Computed values

formula & symmetry & theory & result \\
\hline
Ni2SnGe & Pbcm & r2SCAN & volume-specific absorption cross-section σ_abs/V of a small sphere in H₂O (400–700 nm) 16 μm²/μm³; volume-specific absorption cross-section σ_abs/V of a small sphere in H₂O (700–1350 nm) 5.7 μm²/μm³ \\
PbZr3O7 & P21/m & r2SCAN & energy above the ground-state hull 58 meV per atom; cohesive energy of the solid 6.85 eV/atom; ρ_calc 6.03 g/cm3; ΔE_f with SOC -3.204 eV/atom \\
orthorhombic ZrPt2Zn & Pmmn & r2SCAN & intraband plasma frequency 4.45 eV; rms band velocity at the Fermi level 6.06 ×10⁵ m/s; product of resistivity and mean free path 15.9 ×10⁻¹⁶ Ω m²; minimum plasma energy ħω_p 3.69 eV; maximum Drude plasma frequency 5.17 eV; resistivity scaling figure of merit ρλ for the best axis 12.0 ×10⁻¹⁶ Ω m² \\
monoclinic BaAsSe3 & P2_1/c & r²SCAN+rVV10 shifted to the HSE06 gap & calculated excess of the optical onset over the energy gap 0.14 eV; direct absorption onset at α = 10 μm⁻¹ 2.63 eV; absorption coefficient at 589 nm from direct transitions 0.00 per μm; η_max of an ideal 0.5 μm thick solar cell (direct transitions only) 10.7 % \\